Computed values

| formula | space group | functional | remark | result |
|---|---|---|---|---|
| Ni4Sb3Se5 | R3 | r2SCAN | - | unit cell volume (hexagonal axes, Z = 3) 663.8 Å³; volume per atom 18.44 Å³ |
| GeTe | P63/mmc | r2SCAN+rVV10 | - | unit cell volume (4 atoms) 107.5 Å³; volume per atom 26.89 Å³ |
| cubic SrRuO3 | Pm-3m, #221 | LDA | not the ground state; doubtful | unit cell volume 58.35 Å³; number of formula units Z 1 |
| tetragonal PbO | P42/mmc, #131 | PET-OMat-S (machine-learned potential) | - | unit cell volume 84.19 Å³; number of formula units Z 2; volume per atom 21.05 Å³ |
| tetragonal Sc2RuSi2 | P4/mbm, #127 | PBEsol | - | unit cell volume (10 atoms) 161.3 Å³ |
| orthorhombic ReRh2 | Immm, #71 | r2SCAN | - | unit cell volume (Z = 2) 83.54 Å³; volume per atom 13.92 Å³ |
| monoclinic In5GaSb6 | Pm, #6 | PET-OMat-S (machine-learned potential) | - | unit cell volume 425.4 Å³; number of formula units Z 1; volume per atom 35.45 Å³ |
| MgZn3Se3Te | R3m | PET-MAD-S 1.6 (machine-learned potential) | - | unit cell volume (hexagonal axes) 601.9 Å³; number of formula units Z 3 |
| orthorhombic BaMo2O4 | Imma, #74 | SCAN+rVV10 | - | unit cell volume 398.4 Å³; number of formula units Z 4 |
| trigonal SnTiSSe3 | P3m1, #156 | PBE+D3(BJ) | - | unit cell volume (6 atoms) 134.3 Å³; volume per atom 22.38 Å³ |
| monoclinic YIn5N6 | P2/m, #10 | PBEsol | - | unit cell volume (12 atoms) 153.6 Å³; volume per atom 12.80 Å³ |
| rhombohedral In3Bi3S8 | R-3m, #166 | PET-OMAD-S (machine-learned potential) | doubtful: it relaxed to a cell whose proportions differ from the given one's by over 8% | unit cell volume (hexagonal axes) 1067 Å³; number of formula units Z 3 |
| pyrochlore Y2Pt2O7 | - | HSE06 | - | unit cell volume 1044 Å³; number of formula units Z 8; volume per atom 11.86 Å³ |
| YCuSn2 | Cmcm | r2SCAN | - | unit cell volume 364.5 Å³; number of formula units Z 4 |
| trigonal Mg6Pt2Ag | P-3m1, #164 | HSE12s | - | unit cell volume (9 atoms) 159.9 Å³; volume per atom 17.77 Å³ |
| tetragonal CaBe2GeSi | P4/nmm, #129 | PBE | - | unit cell volume 153.0 Å³; number of atoms in the cell 10; volume per atom 15.30 Å³ |
| hexagonal HfAuAl | P-62m, #189 | r2SCAN+D3(BJ)-ATM | - | unit cell volume 162.1 Å³; number of atoms in the cell 9 |
| tetragonal Cs2MgSnS4 | I-42m, #121 | PET-MAD-S 1.6 (machine-learned potential) | - | unit cell volume 481.5 Å³; number of formula units Z 2; volume per atom 30.09 Å³ |
| monoclinic Na2HgSiSSe3 | Cm, #8 | HSE06 | - | unit cell volume (16 atoms) 407.6 Å³ |
| cubic LuNi4Sn | F-43m, #216 | PBE | - | unit cell volume (Z = 4) 344.4 Å³ |
| tetragonal LiBiF4 | I41/a, #88 | r2SCAN | - | unit cell volume 311.5 Å³; number of formula units Z 4 |
| monoclinic Be13B6 | C2/m, #12 | r2SCAN | - | unit cell volume 291.5 Å³; number of formula units Z 2 |
| rock-salt CeO | - | r2SCAN | - | unit cell volume (Z = 4) 125.9 Å³ |
| ScPt2Sn | I4/mmm | rev-vdW-DF2 | - | unit cell volume (Z = 2) 145.7 Å³ |